{"compound": "tetragonal Cu3BSe4", "space_group": "I-42m", "method": "DFT (r2SCAN)", "cell volume V [Å³]": 296.5, "number of formula units Z": 2}
{"compound": "C15 ZrV2", "space_group": "Fd-3m", "method": "RPBE", "cell volume V (Z = 8) [Å³]": 407.3}
{"compound": "orthorhombic Ta2VC3", "space_group": "Immm", "method": "DFT (r2SCAN)", "cell volume V [Å³]": 126.4, "number of atoms in the cell": 12}
{"compound": "monoclinic K3GaO3", "space_group": "C2/m", "method": "DFT (r2SCAN)", "cell volume V (28 atoms) [Å³]": 495.3}
{"compound": "L10 NiFe", "method": "EAM (force field)", "cell volume V [Å³]": 20.65, "number of atoms in the cell": 2}
{"compound": "cubic HfSiO4", "space_group": "F-43m", "method": "DFT (r2SCAN)", "cell volume V [Å³]": 548.3, "number of atoms in the cell": 24, "volume per atom [Å³]": 22.84}
{"compound": "trigonal AgCuAl", "space_group": "P-3m1", "method": "r²SCAN+SOC", "cell volume V [Å³]": 86.47, "number of formula units Z": 2}
{"compound": "rhombohedral Au3CuI4", "space_group": "R-3m", "method": "PET-OMat-S (machine-learned potential)", "cell volume V (hexagonal axes, Z = 3) [Å³]": 632.5}